{"compound": "potassium scandium uranium selenide K2Sc2USe6", "space_group": "C2/m", "method": "r2SCAN+rVV10", "U spin moment magnitude (with SOC) [Bohr magnetons]": 1.84}
{"compound": "barium gold silicide Ba2Au6Si3", "space_group": "P-62m", "method": "DFT-r2SCAN", "free-carrier plasma frequency [eV]": 3.84, "rms band velocity at the Fermi level [×10⁵ m/s]": 5.74, "electrical resistivity times electron MFP [×10⁻¹⁶ Ω m²]": 21.0, "minimum plasma frequency [eV]": 3.57, "maximum Drude plasma frequency [eV]": 4.34, "product of resistivity and electron mean free path along the most favourable axis [×10⁻¹⁶ Ω m²]": 17.5}
{"compound": "strontium iron boride SrFeB", "space_group": "P4/nmm", "method": "r2SCAN+rVV10", "average imaginary part of the interband relative permittivity (800–2500 nm)": 18}
{"compound": "PbBAsO5", "space_group": "P31", "method": "DFT-r2SCAN", "largest phonon frequency in the Brillouin zone [1/cm]": 1135, "highest LO phonon frequency at Γ [1/cm]": 1128, "phonon band center [1/cm]": 451, "Debye characteristic temperature from the first moment of the phonon spectrum [K]": 865, "largest frequency gap in the phonon band structure [1/cm]": 35, "vibrational energy at 0 K [meV/atom]": 83.8}
{"compound": "calcium manganese sulfide Ca2MnS3", "space_group": "Pnma", "method": "DFT-r2SCAN", "main component Vzz of the EFG tensor at Mn [×10²¹ V/m²]": -1.53, "quadrupole asymmetry parameter for manganese": 0.60, "Mn NQCC (absolute value) [MHz]": 12.2, "highest Mn NQR frequency [MHz]": 3.44}
{"compound": "CdSeO4·H2O", "space_group": "P21/c", "method": "DFT-r2SCAN", "effective electron mass at 13° to the a* axis [m0]": 0.42, "electron effective mass me* along the b direction [m0]": 0.43, "conduction-band effective mass at 13° from the c axis [m0]": 0.49}
{"compound": "copper iridium telluride CuIrTe4", "space_group": "C2/m", "method": "r2SCAN+rVV10", "absorptive part of the interband relative permittivity at 0.5 eV": 32, "absorptive part of the interband relative permittivity at 0.75 eV": 40, "absorptive part of the interband relative permittivity at 1 eV": 44, "absorptive part of the interband relative permittivity at 1.25 eV": 38, "absorptive part of the interband relative permittivity at 1.5 eV": 33, "absorptive part of the interband relative permittivity at 2 eV": 22}
{"compound": "scheelite-type lanthanum arsenate", "system": "at 600 K", "method": "DFT-r2SCAN", "phonon thermal conductivity along the a axis [W/mK]": 3.6, "b-direction phonon thermal conductivity kph [W/mK]": 3.6, "lattice thermal conductivity κl in the c direction [W/mK]": 2.7}
{"compound": "titanium iron silicide TiFeSi", "space_group": "P-62m", "method": "DFT-r2SCAN", "maximum local magnetic moment [Bohr magnetons]": 2.00, "volume magnetization μ0M [T]": 0.00, "magnitude of the spin polarisation P at the Fermi energy [%]": 0.00}
{"compound": "intermetallic Ca5ScAu6", "space_group": "Cmmm", "method": "DFT-r2SCAN", "absorptive part of the interband relative permittivity at 0.5 eV": 59, "absorptive part of the interband relative permittivity at 0.75 eV": 31, "absorptive part of the interband relative permittivity at 1 eV": 11, "absorptive part of the interband relative permittivity at 1.25 eV": 6.8, "absorptive part of the interband relative permittivity at 1.5 eV": 5.6, "absorptive part of the interband relative permittivity at 2 eV": 4.4}
{"compound": "HoPtSn", "space_group": "P-62m", "method": "DFT-r2SCAN", "5p orbital population per Sn atom (occupied states)": 2.9, "Sn 5p-band center vs. EF (occupied states) [eV]": -3.34}
{"compound": "intermetallic VNb2", "space_group": "Cmmm", "method": "MS1", "D(E) averaged from about 0.2 eV below to about 0.2 eV above EF [states/eV per atom]": 1.573}
{"compound": "RbFeS2", "space_group": "Immm", "method": "r2SCAN+rVV10", "m*_DOS (electrons) [m0]": 9.1, "effective density of states in the conduction band at room temperature [per cm³]": 6.9e+20, "separation between the lowest conduction band and the next one of the same spin [eV]": 0.01, "effective mass of a hole (m*h) [m0]": 1.2, "density of states effective mass of holes [m0]": 2.6, "NV (300 K) [per cm³]": 1.1e+20}
{"compound": "hafnium tin antimonide HfSnSb", "space_group": "P4/nmm", "method": "DFT-r2SCAN", "main component Vzz of the EFG tensor at Sb [×10²¹ V/m²]": 3.50, "quadrupole asymmetry parameter for antimony": 0.00, "Sb NQCC (absolute value) [MHz]": 46.0, "highest Sb NQR frequency [MHz]": 13.8}
{"compound": "Cd4HgZnTe6", "space_group": "P3m1", "method": "Stillinger-Weber (force field)", "lowest Γ-point phonon frequency excluding acoustic modes (imaginary reported as negative) [1/cm]": 22.26}
{"compound": "KMo2O2F9", "space_group": "P2/c", "method": "r2SCAN+rVV10", "nearest-neighbour bond length d(Mo–O) [Å]": 1.66, "nearest-neighbour bond length d(Mo–F) [Å]": 1.86, "nearest-neighbour bond length d(K–F) [Å]": 2.74}
{"compound": "intermetallic MnAgAu4Al2", "space_group": "R-3m", "method": "DFT-r2SCAN", "Mn 3d PDOS at EF (states/eV/Mn atom)": 0.47, "Ag 4d PDOS at EF (states/eV/Ag atom)": 0.056, "Au 5d PDOS at EF (states/eV/Au atom)": 0.077, "Al 3p PDOS at EF (states/eV/Al atom)": 0.38}
{"compound": "Zn6S3SeTe2", "space_group": "P3m1", "method": "DFT-PBEsol", "remark": "doubtful: the gap is so narrow that the bands may be inverted", "average electron effective mass [m0]": 0.10}
{"compound": "P42/mnm SnO2(100) on Fm-3m CaO(100)", "method": "r2SCAN+rVV10", "work of separation [J/m2]": 0.52, "shortest distance across the interface [Å]": 2.60, "interfacial dipole shift [eV]": 1.56}
{"compound": "FeCo2Pd6", "space_group": "C2/m", "method": "DFT-r2SCAN", "nearest-neighbour bond length d(Fe–Co) [Å]": 2.47, "nearest-neighbour bond length d(Fe–Pd) [Å]": 2.52, "nearest-neighbour bond length d(Co–Pd) [Å]": 2.60}
{"compound": "Sc5ZrRu6", "space_group": "C2/m", "system": "Y substituting for Sc (site 3 of 3), 1 in 10", "method": "SOGGA", "remark": "doubtful: it includes the strain energy of another functional's geometry", "substitution energy [eV]": 0.69}
{"compound": "bismuth tin antimonide Bi2Sn3Sb6", "space_group": "R3m", "method": "DFT-r2SCAN", "average volume per atom [Å³/atom]": 31.0}
{"compound": "mercury zinc sulfide Hg2ZnS3", "space_group": "Cmc21", "system": "sulfur on the mercury site, in the growth that favours it most", "method": "r2SCAN with HSE06 band edges", "remark": "further charges may be stable", "formation energy for EF in the middle of the band gap [eV]": 1.59}
{"compound": "amorphous Hf64La36 oxide", "method": "r2SCAN+rVV10", "remark": "a learned potential made the glass", "average BEC of Hf [e]": 4.88, "average BEC of La [e]": 4.21, "average BEC of O [e]": -2.55}